PBEsol run on Au3Nb [#59] finished: volume of the unit cell = 135.7 Å³, number of atoms in the cell = 8
r²SCAN run on GaNi9La2 [#65] finished: cell volume = 342.5 Å³, number of formula units Z = 2
r²SCAN run on Mo2UB6 [#71] finished: volume of the conventional unit cell (Z = 2) = 185.0 Å³, volume per atom = 10.28 Å³
r2SCAN+rVV10 run on Bi3SbTe6 [R3m] finished: unit cell volume (hexagonal axes, Z = 3) = 1035 Å³
r2SCAN+rVV10 run on TiCu4As2P2 [I4/mmm] finished: volume of the conventional unit cell = 267.8 Å³, number of formula units Z = 2
EAM (force field) run on NiAg [P63/mmc] finished: cell volume V (4 atoms) = 58.15 Å³, volume per atom = 14.54 Å³
HSE06 run on RbCs3Fr2H6 [#8] finished: unit cell volume = 781.7 Å³, number of formula units Z = 2
r²SCAN run on MgTiTa2N4 [Pmma] finished: volume of the conventional unit cell (16 atoms) = 160.2 Å³
r2SCAN+rVV10 run on GeSb2Se7 [#14] finished: unit-cell volume (Z = 4) = 1146 Å³, volume per atom = 28.66 Å³
r²SCAN run on YLa3O [#221] finished: cell volume V = 140.0 Å³, number of atoms in the cell = 5, volume per atom = 28.01 Å³
HSE06 run on Sn5RuSc [#123] finished: unit cell volume (Z = 1) = 158.4 Å³
r²SCAN run on Al10Zn2Ta3 [#12] finished: cell volume V = 474.6 Å³, number of formula units Z = 2